barium lanthanum iron oxide Ba<sub>2</sub>LaFe<sub>3</sub>O<sub>9</sub> (P-3m1), (01-12) face, outermost layer a half layer of O, subsurface LaFeO, from the bulk band edges by HSE => VBM depth below vacuum 5.35 eV
thorium nitride chloride (101) surface (P4/nmm), 10.5 Å thick layer by HSE => VBM depth below vacuum 5.64 eV
Lu2ZrO5 (Cmcm), (001) surface, 5.4 Å film by HSE => VBM depth below vacuum 5.22 eV
zirconium selenite (010) surface (P2<sub>1</sub>/c), outermost layer O, subsurface O, from the bulk band edges by r²SCAN => VBM depth below vacuum 7.09 eV
cubic Rb2TiF6 (Fm-3m), (111) surface, ending in Rb over 3 F, from the bulk band edges by HSE => VBM depth below vacuum 9.64 eV
2H-silver cobalt oxide (10-10) surface, outermost layer AgO<sub>2</sub>, subsurface 2 Co, from the bulk band edges by r2SCAN+U => VBM depth below vacuum 5.91 eV
ZrCoBi (F-43m), (110) surface, no spin by r²SCAN => VBM depth below vacuum 4.07 eV
Ba2ZnO3 (C2/c), (010) surface, ending in half a plane of Zn4O2 over Ba2O3, from the bulk band edges by HSE => VBM depth below vacuum 4.89 eV
AsBa<sub>3</sub>Na<sub>3</sub>Sb<sub>2</sub> (10-10) surface (P-62m), 21.6 Å thick layer by BEEF-vdW => VBM depth below vacuum 3.09 eV
AgAs<sub>2</sub>O<sub>8</sub>Sr<sub>2</sub> (310) surface (C2/m), outermost layer 2 O, subsurface O, from the bulk band edges by r²SCAN => VBM depth below vacuum 6.58 eV
ordered GeTe<sub>0.8</sub>Se<sub>0.2</sub> (31-2) surface (C2/m), outermost layer Ge<sub>5</sub>Te<sub>4</sub>Se, subsurface Ge<sub>5</sub>Te<sub>4</sub>Se, from the bulk band edges by r2SCAN+rVV10 => VBM depth below vacuum 4.06 eV
Ag<sub>2</sub>F<sub>2</sub>O<sub>6</sub>Se<sub>2</sub>Zr (010) surface (Cmce), outermost layer AgO, subsurface Se, from the bulk band edges by HSE => VBM depth below vacuum 5.85 eV
O<sub>7</sub>SbSc<sub>3</sub> (011) surface (C222<sub>1</sub>), outermost layer 3 O, subsurface O, from the bulk band edges by r²SCAN => VBM depth below vacuum 7.16 eV
barium copper scandium sulfide BaCuScS<sub>3</sub> (Cmcm), (130) face by r²SCAN => VBM depth below vacuum 4.03 eV
low-temperature monoclinic barium bismuthate (001) surface (P2<sub>1</sub>/c), outermost layer 2 O, subsurface 2 Bi, from the bulk band edges by r²SCAN => VBM depth below vacuum 4.67 eV
chalcopyrite lithium thioindate (110) surface by r2SCAN+rVV10 => VBM depth below vacuum 6.43 eV